We ran HISS on BaSrCo$_{4}$O$_{6}$ (C2/m) and found that its unit cell volume (24 atoms) is 332.4 Å³. When Ca2MoCl6 (Pmma) is calculated with r²SCAN+U+rVV10, the unit cell volume (18 atoms) is 462.8 Å³. When CuGe$_{3}$As$_{4}$ (Pmn2$_{1}$) is calculated with DFT-LDA, the unit cell volume is 349.3 Å³ and the number of atoms in the cell is 16. We ran CHGNet 0.3.0 (machine-learned potential) on PtNi$_{3}$Si$_{4}$ (Pm) and found that its unit cell volume (8 atoms) is 103.9 Å³. When BaY$_{2}$MgO$_{5}$ (Immm) is calculated with r2SCAN meta-GGA, the unit cell volume (18 atoms) is 247.5 Å³. When SrCO$_{3}$ (R32) is calculated with r2SCAN meta-GGA, the unit cell volume (hexagonal axes) is 217.7 Å³ and the number of formula units Z is 3. We ran PET-OMAD-S (machine-learned potential) on Pt$_{4}$Zn$_{3}$Ga (Fmmm) and found that its unit cell volume is 450.2 Å³, its number of formula units Z is 4 and its volume per atom is 14.07 Å³. When Ag$_{3}$SO$_{4}$F (P$\bar{4}$3m) is calculated with SevenNet-l3i5 (machine-learned potential), the unit-cell volume is 131.7 Å³ and the number of formula units Z is 1. When Ge$_{2}$Sb$_{2}$SeS$_{4}$ (Cm) is calculated with MACE-MPA-0 (machine-learned potential), the unit cell volume (18 atoms) is 473.6 Å³ and the volume per atom is 26.31 Å³. We ran r2SCAN meta-GGA on Sc4TlS2 (Cmcm) and found that its unit-cell volume (Z = 4) is 576.8 Å³. We ran DFT (PBEsol) on PbHg2STe2 (Imm2) and found that its volume of the conventional unit cell is 415.1 Å³ and its number of atoms in the cell is 12. When GeBiGaS$_{4}$ (I$\bar{4}$m2) is calculated with PET-OMat-S (machine-learned potential), the cell volume is 311.5 Å³, the number of atoms in the cell is 14 and the volume per atom is 22.25 Å³. We ran HSE06+D3(BJ) on Ta$_{4}$Se$_{3}$S$_{5}$ (P3m1) and found that its cell volume V (12 atoms) is 226.2 Å³. We ran PET-OMAD-S (machine-learned potential) on Al2Ga6P2Sb5As (Cm) and found that its unit cell volume is 817.7 Å³, its number of formula units Z is 2 and its volume per atom is 25.55 Å³. When HfBrCl (P-3m1) is calculated with HSE06+D3, the cell volume is 128.5 Å³ and the number of formula units Z is 2. We ran DFT (PBEsol) on Ag2NiSn (Pm) and found that its unit-cell volume (Z = 2) is 132.5 Å³ and its volume per atom is 16.56 Å³. We ran r²SCAN+rVV10 on Mg$_{23}$Zn$_{8}$FeTe$_{32}$ (P$\bar{4}$2m) and found that its volume of the conventional unit cell is 2040 Å³ and its number of formula units Z is 1. When TaW$_{2}$ (Cmmm) is calculated with PET-OMat-S (machine-learned potential), the cell volume V is 201.1 Å³ and the number of atoms in the cell is 12. We ran r2SCAN meta-GGA on ZnSeO4 (Cmcm) and found that its unit cell volume is 291.4 Å³, its number of atoms in the cell is 24 and its volume per atom is 12.14 Å³. When antifluorite Mg$_{2}$Sn (Fm$\bar{3}$m) is calculated with AM05, the volume of the unit cell is 308.3 Å³, the number of formula units Z is 4 and the volume per atom is 25.69 Å³. We ran DFT (PBE) on KCaCO$_{3}$F (P$\bar{6}$m2) and found that its volume of the conventional unit cell (7 atoms) is 104.2 Å³. When LuTlSe$_{2}$ (R$\bar{3}$m) is calculated with DFT-LDA, the volume of the unit cell (hexagonal axes, 12 atoms) is 308.2 Å³ and the volume per atom is 25.68 Å³. When KPrTe$_{2}$ (R$\bar{3}$m) is calculated with r²SCAN+rVV10, the unit cell volume (hexagonal axes, 12 atoms) is 450.5 Å³. When Mo$_{2}$N (R$\bar{3}$m) is calculated with MACE-MPA-0 (machine-learned potential), the conventional cell volume (hexagonal axes) is 106.7 Å³ and the number of atoms in the cell is 9. When CsSnI$_{3}$ (I4/mcm) is calculated with PBEsol0, the cell volume V (Z = 4) is 907.5 Å³. We ran r2SCAN meta-GGA on Ta$_{5}$Ga$_{3}$ (I4/mcm) and found that its unit-cell volume is 530.9 Å³ and its number of formula units Z is 4. When YMnCo (Imma) is calculated with DFT (PBEsol), the unit cell volume (12 atoms) is 182.2 Å³ and the volume per atom is 15.19 Å³. When LiAlS$_{2}$ (I$\bar{4}$2d) is calculated with PET-OMat-S (machine-learned potential), the unit-cell volume (Z = 4) is 321.6 Å³ and the volume per atom is 20.10 Å³. We ran r2SCAN meta-GGA on Co$_{3}$In$_{2}$ (P$\bar{3}$m1) and found that its conventional cell volume (Z = 1) is 80.19 Å³ and its volume per atom is 16.04 Å³. When LiTi4N4 (I4/m) is calculated with r2SCAN meta-GGA, the volume of the unit cell (18 atoms) is 189.4 Å³. We ran r2SCAN meta-GGA on LaAu$_{4}$Cd$_{3}$ (P4/mmm) and found that its cell volume V is 187.4 Å³ and its number of atoms in the cell is 8. We ran DFT-LDA on CaSe2 (C2/c) and found that its unit cell volume (12 atoms) is 286.9 Å³.